1. Ba₂CrRuO₆ (P6₃mc, #186): r2SCANh r2SCANh band gap 1.80 eV, difference between the direct and fundamental band gaps (r2SCANh) 0.05 eV
2. Sc₄Zn(101) surface (I4/mmm, #139), 12.7 Å thick film: HSE06 density of states within about 0.2 eV of the Fermi energy 0.891 states/eV per atom
3. LaNi₄Ir (Cmmm, #65), hydrogen interstitial: r2SCAN binding energy E_b of one inserted H atom 0.10 eV, relaxation volume of one H interstitial 3.1 Å³, net magnetic moment reduction caused by one added H atom 0.46 μ_B
4. Ca2MgTe3 (Immm): r2SCAN transverse acoustic velocity v_T in polycrystalline form 2.460 km s⁻¹, Debye temperature from elastic constants 259.9 K
5. fergusonite PrNbO₄, T = 600 K: r2SCAN κ_L along a 2.1 W m-1 K-1, lattice thermal conductivity κ_l in the b direction 1.7 W m-1 K-1, κ_lat (c axis) 2.2 W m-1 K-1
6. Ce₈VS₁₇ (C2/m, #12): r2SCAN EFG V_zz (V) 1.23 ×10²¹ V/m², asymmetry parameter η of the V EFG tensor 0.41, V quadrupolar coupling constant C_Q (absolute value) 1.54 MHz, highest nuclear quadrupole resonance frequency of vanadium 0.325 MHz
7. Sr₃BCNCl₂ (Pnma, #62): r2SCAN Fröhlich coupling constant α for electrons 2.33, electron polaron binding energy 96 meV, electron polaron mass 1.0 m₀, average ħω_LO 40 meV
8. Rb₂PtTe₂ (Immm, #71): r2SCAN+rVV10 (remark: without LO-TO splitting) highest-frequency Γ mode without LO–TO splitting 181 cm^-1
9. CeMoO₄Cl (P2₁/c, #14): r2SCAN+U magnetic moment 0.14 μB per atom
10. Sr₂SmCu₂TaO₈ (P4/mmm, #123): r2SCAN+U net moment of the non-4f electrons 0.00 μB per formula unit
11. Ba₂TaO₃N (Cmcm, #63): r2SCAN K/G 1.97, compressional wave velocity 5.11 km s⁻¹, sound velocity v_T (shear mode) 2.81 km s⁻¹, average elastic wave velocity v_m 3.13 km s⁻¹, θ_D 368 K, minimum lattice thermal conductivity 0.93 W m-1 K-1
12. TiPo(11-20) surface (P6₃/mmc, #194), 9.3 Å thick film: HSE06 (remark: doubtful: it includes the strain energy of another functional's geometry) surface energy γ 0.55 J/m²